When Ga4PAs2Sb (space group Pmm2, No. 25) is calculated with PBE, the volume of the unit cell is 195.4 Å³ and the number of formula units Z is 1. We ran r²SCAN on CoNi4Rh6Be4Al (space group P4/mmm) and found that its volume of the unit cell (16 atoms) is 179.0 Å³. When BaCaZn2Ge2 (space group Imm2, No. 44) is calculated with PBEsol, the volume of the unit cell (24 atoms) is 578.9 Å³. We ran SevenNet-0 (machine-learned potential) on LaBiAl2O6 (space group P4/mmm) and found that its volume of the unit cell (10 atoms) is 109.4 Å³. When B2 AlNi (space group Pm-3m) is calculated with SCAN, the volume of the unit cell (Z = 1) is 23.06 Å³. When LaIr4In6 (space group I-42m) is calculated with r²SCAN, the volume of the unit cell (Z = 2) is 482.2 Å³. We ran PET-OMAD-S (machine-learned potential) on ordered In0.5Al0.5Se (space group Cc, No. 9) and found that its volume of the unit cell (16 atoms) is 411.0 Å³. We ran rev-vdW-DF2 on Sb2SeI (space group P-3m1, No. 164) and found that its volume of the unit cell is 260.3 Å³, its number of atoms in the cell is 8 and its volume per atom is 32.54 Å³. When CsRbPdF6 (space group P3m1) is calculated with r²SCAN, the volume of the unit cell is 157.2 Å³, the number of formula units Z is 1 and the volume per atom is 17.47 Å³. We ran r²SCAN+rVV10 on LuTeBr (space group P4/mmm) and found that its volume of the unit cell is 96.87 Å³ and its number of formula units Z is 1. When Ca2GeO4 (space group Ama2) is calculated with PBEsol, the volume of the unit cell is 368.5 Å³ and the number of formula units Z is 4. We ran r²SCAN+D3(BJ) on W2Mo3S2Se8 (space group Cm) and found that its volume of the unit cell is 600.6 Å³, its number of atoms in the cell is 30 and its volume per atom is 20.02 Å³.